DFT results

- In2AlSc2Y3N8 in P2/m: mBEEF unit-cell volume (Z = 1) 201.9 Å³, volume per atom 12.62 Å³
- K4AuInSn3 in Cc: PBE unit-cell volume 1346 Å³, number of atoms in the cell 36
- W: r2SCAN unit-cell volume 31.82 Å³, number of atoms in the cell 2, volume per atom 15.91 Å³
- CoFCl in P21/m: r2SCAN+rVV10 unit-cell volume 102.0 Å³, number of formula units Z 2
- NbHf2Te6 in P-31c: r2SCAN+D3(BJ) unit-cell volume (18 atoms) 522.8 Å³
- ordered Sn0.4Ge0.6 in Imm2: r2SCAN+rVV10 unit-cell volume (20 atoms) 545.4 Å³
- Ag2Au5Pd2 in C2/m: EAM (force field) unit-cell volume 294.1 Å³, number of formula units Z 2
- hexagonal CdTe: sX-LDA unit-cell volume (4 atoms) 135.7 Å³
- MgLaCu2Zn2 in P-3m1: SevenNet-0 (machine-learned potential) unit-cell volume 113.0 Å³, number of atoms in the cell 6
- CsAcTe2 in Cmcm: MACE-MPA-0 (machine-learned potential) unit-cell volume 752.3 Å³, number of formula units Z 4
- hcp Au in P63/mmc: EAM (force field) unit-cell volume 34.06 Å³, number of atoms in the cell 2
- BiAuSr in P-6m2: PET-OMat-S (machine-learned potential) unit-cell volume 93.91 Å³, number of atoms in the cell 3